First-principles data

formula, space group, system, theory, result
In2Ga3AlP2As4, P1, -, MACE-MPA-0 (machine-learned potential), incompressibility 65 GPa
MnPt2Cu, P4/mmm, -, r2SCAN, bandgap calculated with spin–orbit coupling (SOC) 0.00 eV
RhNi2Te6, P-31m, "(11-20) surface, 10.1 Å film", r2SCAN, average distance from each atom to its closest neighbor 2.529 angstrom; film thickness measured between the outermost atomic centers 8.623 angstrom; shortest interatomic distance d_min 2.483 angstrom
MgZnPdF6, P-31c, 300 K, r2SCAN, κL along a 7.0 W/mK; κ_lat (b axis) 7.0 W/mK; phonon thermal conductivity parallel to c 5.8 W/mK
Ba7Tl3O2, Cmmm, -, r2SCAN, net spin magnetisation including spin-orbit coupling 0.00 μB per formula unit
Sr2CrSbO6, P21/c, -, r²SCAN+U, electron band mass 0.74 m₀
Tl2GeS3, P-1, p-type carriers, HSE06 with spin–orbit coupling, Seebeck coefficient α for a doping density of 1e+18/cm³ at 300 K 548 uV/K; Seebeck coefficient α for a doping density of 1e+19/cm³ at 300 K 353 uV/K; Seebeck coefficient α for a doping density of 1e+20/cm³ at 300 K 175 uV/K; Seebeck coefficient α for a doping density of 1e+21/cm³ at 300 K 52 uV/K
NaB(OH)4, P212121, -, r2SCAN, stiffness coefficient c11 48.5 GPa; stiffness coefficient c12 24.0 GPa; stiffness coefficient c13 25.9 GPa; stiffness coefficient c22 57.7 GPa; stiffness coefficient c23 30.4 GPa; stiffness coefficient c33 91.7 GPa
Cd5MgS3Te3, Cm, -, mTASK, hole eff. mass (directional harmonic avg.) 0.501 m₀
Gd2O3, R-3c, -, r2SCAN, me* (DOS) 0.63 m₀; effective density of states in the conduction band at 300 K 1.2e+19 per cm³; separation between the lowest conduction band and the next one of the same spin 0.46 eV; hole mass 3.2 m₀; DOS effective mass m*_DOS (holes) 11 m₀; effective DOS Nv (T = 300 K) 8.8e+20 per cm³
Rb2HgBr, Cmcm, -, r²SCAN+rVV10, reflection dip wavelength λ_dip 440 nm; R at the reflectance dip 5 %
Rb2UO4, I4/mmm, -, r2SCAN, incompressibility 59 GPa